Computed values

1. YbFe4Cm3O12 [#6]: r²SCAN+U ΔE_f -2.69 eV atom⁻¹
2. La-Sc-Zn compound LaSc5Zn4 [#123]: DFT (r2SCAN) ΔE_f -0.30 eV atom⁻¹
3. NiAs-type TiSe: DFT (r2SCAN) ΔE_f -1.25 eV atom⁻¹ [expt.: TiSe (phase not stated): formation enthalpy = -222 kJ/mol (298.15 K, provisional value, uncertainty 42 kJ/mol, phase homogeneity range uncertain, calorimetry)]
4. ordered Ba0.5Sr1.5Hf0.5Ti0.5O4 [#38]: DFT (r2SCAN) ΔE_f -3.38 eV atom⁻¹
5. L21 ZrCu2In: DFT-PBEsol ΔE_f -0.27 eV atom⁻¹
6. monoclinic B2S3 [#14]: hybrid DFT (HSE06) ΔE_f -0.47 eV atom⁻¹ [expt.: formation enthalpy = -252.3 kJ/mol (monoclinic, 298 K)]
7. NbV3Co4Si4 [Pm]: DFT (r2SCAN) ΔE_f -0.59 eV atom⁻¹
8. RbH5P2O8 [#15]: DFT (r2SCAN) ΔE_f -1.80 eV atom⁻¹